Computed values

According to DFT-r2SCAN, TiWS₃Te in No. 156 has a net spin moment of 0.0 Bohr magnetons per atom.